Computed values

Task: estimate the r2SCAN+U result for ZnMnF6 (space group P-31c) (at 600 K).
Answer: lattice thermal conductivity within one 100 nm grain (a) 2.0 W/(m K), lattice thermal conductivity within one 100 nm grain (b) 2.0 W/(m K) and lattice thermal conductivity within one 100 nm grain (c) 2.7 W/(m K)

Task: estimate the r2SCAN+U result for NdMnO3 (space group Pnma) (at 300 K).
Answer: lattice thermal conductivity within one 100 nm grain (a) 3.6 W/(m K), lattice thermal conductivity within one 100 nm grain (b) 5.5 W/(m K) and lattice thermal conductivity within one 100 nm grain (c) 4.1 W/(m K)

Q: What does r2SCAN+rVV10 give for Ba2MgBi2 (space group Cmc2_1) (at a temperature of 600 K)?
A: The lattice thermal conductivity within one 100 nm grain (a) is 0.83 W/(m K), the lattice thermal conductivity within one 100 nm grain (b) is 0.44 W/(m K) and the lattice thermal conductivity within one 100 nm grain (c) is 0.55 W/(m K).

Task: estimate the r2SCAN+U result for CaMnTi(PO4)3 (space group Cc) (at a temperature of 300 K).
Answer: lattice thermal conductivity within one 100 nm grain (c) 1.4 W/(m K)

Q: What does r²SCAN give for Zr3N4 (space group R-3m) (at a temperature of 300 K)?
A: The lattice thermal conductivity within one 100 nm grain (a) is 4.5 W/(m K), the lattice thermal conductivity within one 100 nm grain (b) is 4.5 W/(m K) and the lattice thermal conductivity within one 100 nm grain (c) is 3.2 W/(m K).

Task: estimate the r²SCAN result for BaSb2B4O12 (space group C2/c) (at a temperature of 600 K).
Answer: lattice thermal conductivity within one 100 nm grain (a) 1.8 W/(m K), lattice thermal conductivity within one 100 nm grain (b) 1.2 W/(m K) and lattice thermal conductivity within one 100 nm grain (c) 1.2 W/(m K)

Q: What does r²SCAN give for chalcopyrite BeSiN2 (at a temperature of 600 K)?
A: The lattice thermal conductivity within one 100 nm grain (a) is 41 W/(m K), the lattice thermal conductivity within one 100 nm grain (b) is 41 W/(m K) and the lattice thermal conductivity within one 100 nm grain (c) is 46 W/(m K).

Q: What does r2SCAN+rVV10 give for YInSe3 (space group R3m) (at a temperature of 300 K)?
A: The lattice thermal conductivity within one 100 nm grain (a) is 5.5 W/(m K), the lattice thermal conductivity within one 100 nm grain (b) is 5.5 W/(m K) and the lattice thermal conductivity within one 100 nm grain (c) is 0.90 W/(m K).

Task: estimate the r²SCAN result for Sr2AgAuO4 (space group C2/m) (at a temperature of 600 K).
Answer: lattice thermal conductivity within one 100 nm grain (a) 3.0 W/(m K), lattice thermal conductivity within one 100 nm grain (b) 2.0 W/(m K) and lattice thermal conductivity within one 100 nm grain (c) 1.9 W/(m K)

Task: estimate the r²SCAN result for SrCaAl4O8 (space group Imm2) (at a temperature of 600 K).
Answer: lattice thermal conductivity within one 100 nm grain (a) 2.1 W/(m K), lattice thermal conductivity within one 100 nm grain (b) 2.1 W/(m K) and lattice thermal conductivity within one 100 nm grain (c) 2.0 W/(m K)

Task: estimate the r2SCAN+rVV10 result for RuOCl2 (space group Immm) (at a temperature of 300 K) (remark: These force constants put the top of the spectrum at 860 cm⁻¹, where frozen waves give 912, so the fit is doubtful).
Answer: lattice thermal conductivity within one 100 nm grain (a) 27 W/(m K), lattice thermal conductivity within one 100 nm grain (b) 43 W/(m K) and lattice thermal conductivity within one 100 nm grain (c) 1.1 W/(m K)

Q: What does r2SCAN+rVV10 give for Ba2MgZrSe5 (space group Cmc2_1) (at a temperature of 300 K)?
A: The lattice thermal conductivity within one 100 nm grain (a) is 1.4 W/(m K), the lattice thermal conductivity within one 100 nm grain (b) is 0.59 W/(m K) and the lattice thermal conductivity within one 100 nm grain (c) is 0.54 W/(m K).

Task: estimate the r²SCAN result for CaZnOS (space group Cmc2_1) (at a temperature of 600 K).
Answer: lattice thermal conductivity within one 100 nm grain (a) 3.0 W/(m K), lattice thermal conductivity within one 100 nm grain (b) 1.9 W/(m K) and lattice thermal conductivity within one 100 nm grain (c) 2.3 W/(m K)

Q: What does r2SCAN+rVV10 give for CrMoSe4 (space group P-6m2) (at a temperature of 300 K) (remark: metallic, and in good metals electrons carry most of the heat; the lattice part leaves out scattering by electrons, so may be too high)?
A: The lattice thermal conductivity within one 100 nm grain (a) is 20 W/(m K), the lattice thermal conductivity within one 100 nm grain (b) is 20 W/(m K) and the lattice thermal conductivity within one 100 nm grain (c) is 0.43 W/(m K).

Task: estimate the r2SCAN+U result for DyMnO3 (space group Pnma) (at 300 K).
Answer: lattice thermal conductivity within one 100 nm grain (a) 3.4 W/(m K), lattice thermal conductivity within one 100 nm grain (b) 4.8 W/(m K) and lattice thermal conductivity within one 100 nm grain (c) 3.7 W/(m K)

Q: What does r2SCAN+rVV10 give for Cs2MnSnTe4 (space group Fddd) (at 300 K)?
A: The lattice thermal conductivity within one 100 nm grain (a) is 0.72 W/(m K), the lattice thermal conductivity within one 100 nm grain (b) is 0.28 W/(m K) and the lattice thermal conductivity within one 100 nm grain (c) is 0.22 W/(m K).

Q: What does r2SCAN+U give for Mg2CoF6 (space group R3) (at a temperature of 300 K)?
A: The lattice thermal conductivity within one 100 nm grain (a) is 4.3 W/(m K), the lattice thermal conductivity within one 100 nm grain (b) is 4.3 W/(m K) and the lattice thermal conductivity within one 100 nm grain (c) is 3.9 W/(m K).